Simulation summary

Mo2RuAl3 in P63/mmc, #194 was studied in PBEsol, where its unit-cell volume (12 atoms) equals 171.6 Å³.
Within r2SCAN, Heusler DyPd2Sn is found to have a unit-cell volume (16 atoms) of 305.4 Å³ and a volume per atom of 19.09 Å³.
Within vdW-DF-cx, ilmenite MgSnO3 is found to have a unit-cell volume (hexagonal axes) of 342.6 Å³ and a number of formula units Z of 6.
Within PBEsol, Sr8Ir4Fe3Co in R3m, #160 is found to have a unit-cell volume (hexagonal axes) of 1426 Å³ and a number of atoms in the cell of 48.